{"compound": "Ag2ICl2", "space_group": "Immm, #71", "method": "r2SCAN+rVV10", "sunlight absorbed by an opaque piece [%]": 60, "width of hyperbolic range [eV]": 1.24, "mean interband ε2 from 800 to 2500 nm": 5.7}
{"compound": "ZnSr2Si", "space_group": "P21/m, #11", "method": "r2SCAN", "sunlight absorbed by an opaque piece [%]": 52, "daylight through a 10 nm film [%]": 35, "width of hyperbolic range [eV]": 0.00, "mean interband ε2 from 800 to 2500 nm": 18}
{"compound": "Zn2YbSrO2S2", "space_group": "P3m1, #156", "method": "r2SCAN", "sunlight absorbed by an opaque piece [%]": 84, "daylight through a 10 nm film [%]": 82, "width of hyperbolic range [eV]": 0.00, "mean interband ε2 from 800 to 2500 nm": 1.6}
{"compound": "CoLaC", "space_group": "P21/c, #14", "method": "r2SCAN", "sunlight absorbed by an opaque piece [%]": 48, "daylight through a 10 nm film [%]": 21, "width of hyperbolic range [eV]": 0.00, "mean interband ε2 from 800 to 2500 nm": 26}